At the hybrid DFT (HSE06) level, Li₃Y₂TiS₆ (C2/m) shows a theoretical minimum vertical gap between the valence and conduction bands of 1.98 eV.
According to r2SCAN+rVV10, β-Zr₂N₂S(0001) deposited on orthorhombic SrGd₂O₄(100) has an interfacial work of separation of 1.02 J m⁻², a smallest cross-interface atomic separation of 2.04 angstrom and an interface dipole barrier of 2.27 eV.
According to DFT (r2SCAN), Mg₂MoIr₅B₂ (P4/mbm) has a nearest-neighbour Ir–B distance of 2.15 angstrom, a nearest-neighbour Mo–Ir distance of 2.66 angstrom and a nearest-neighbour Mg–B distance of 2.73 angstrom.
At the r2SCAN+rVV10 level, CsK₂LaCl₆ (R3) shows a formation energy of -2.49 eV atom⁻¹.
At the DFT (r2SCAN) level, InAs2Al2P5 (C2221) (remark: doubtful) shows a hole conductivity effective mass (directional harmonic mean) of 0.288 mₑ.
At the r2SCAN+rVV10 level, MgP₄O₆Cl₁₀ (P-1) shows a number of electrons in occupied 3p states per P atom of 1.3, an occupied P 3p band center relative to the valence band maximum of -5.15 eV, a number of electrons in occupied 2p states per O atom of 5.0, an occupied O 2p band center relative to the valence band maximum of -2.43 eV, a number of electrons in occupied 3p states per Cl atom of 5.2 and an occupied Cl 3p band center relative to the valence band maximum of -2.48 eV.
According to DFT (r2SCAN), Dy2ZnTiO6 (Pm) (remark: 4f moments left out) has a total magnetic moment per atom of 0.00 μB per atom.
At the r2SCAN+rVV10 level, amorphous Ge13Ga7Te80 (remark: a learned potential made the glass; this method failed its lab check; its conductivities tend to be low) shows a vibrational thermal conductivity at 100 K in the Allen–Feldman model of 0.118 W/m·K, a vibrational thermal conductivity at 150 K in the Allen–Feldman model of 0.122 W/m·K, a vibrational thermal conductivity at 200 K in the Allen–Feldman model of 0.123 W/m·K, a vibrational thermal conductivity at 250 K in the Allen–Feldman model of 0.124 W/m·K, a vibrational thermal conductivity at 400 K in the Allen–Feldman model of 0.125 W/m·K and a vibrational thermal conductivity at 500 K in the Allen–Feldman model of 0.125 W/m·K.
At the r2SCAN+rVV10 level, Ir(111) on TiO2(101) (rutile structure) shows an interlayer distance at the interface of 1.75 angstrom.
According to DFT (r2SCAN), W₂RhPt (Cmmm) has an avg. Bader vol. (W) of 13.8 Å3, an avg. Bader vol. (Rh) of 15.1 Å3 and an avg. Bader vol. (Pt) of 17.0 Å3.
At the r2SCAN+rVV10 shifted to the HSE06 gap level, HgAl₂Po₄ (I-4) shows a theoretical energy difference ΔE (absorption onset minus band gap) of 0.06 eV, a direct absorption onset at α = 10 μm⁻¹ of 1.93 eV, an absorption coefficient at 589 nm from direct transitions of 16 per μm and an ideal PCE at 0.5 μm absorber thickness (direct transitions only) of 26.2 %.
At the r2SCAN with spin–orbit coupling level, Ba₂Ag₅BiS₆ (C2/m) shows an energy separation of the spin-split valence bands of 0.00 meV, a valence-band spin-splitting coefficient α of 0.00 eV Å, a SOC-induced conduction-band spin splitting of 0.00 meV and a spin-splitting parameter α of the conduction band of 0.00 eV Å.
At the hybrid DFT (HSE06) level, the Hfᵢ defect in tetragonal hafnium oxide (remark: further charges may be stable) shows an E_ZPL (hole capture, initial charge +3) of 4.18 eV and an avg. phonon energy (h⁺ capture at q = +3) of 60 meV.
According to r2SCAN+U and HSE06, CaV₄O₈ (Cm) has a band center of the strongest IR absorption of 456 1/cm, an intensity of the strongest infrared line of 2318 km/mol, a total IR intensity of 15733 km/mol and an ωLO,max of 792 1/cm.
At the r2SCAN+rVV10 level, HfTe₅ (hafnium pentatelluride) (Cmcm) (temp. 600 K) shows a median heat-carrier MFP of 9.5 nm, a median phonon group velocity (heat-carrying modes) of 1.5 km s⁻¹ and a median relaxation time of heat-carrying phonons of 6.3 ps.
At the r2SCAN+rVV10 level, BaPaS₃ (Pnma) shows an energy above the hull (EAH) of 12 meV atom⁻¹, a cohesive energy of the solid of 5.84 eV atom⁻¹, a ρ_calc of 5.38 g/cm^3 and a ΔEf with SOC of -2.174 eV atom⁻¹.